Computed values

Within r²SCAN, Al6 O11 Sr2 in Pnnm is found to have an electron effective mass along c of 0.44 m_0, an a-axis electron effective mass of 0.44 m_0 and an electron effective mass along b of 0.46 m_0.

Co1 H8 Li2 Pr1 in P-3m1 was studied in r²SCAN, where its mn* parallel to the (001) plane equals 0.82 m_0 and its electron effective mass along c equals 0.47 m_0.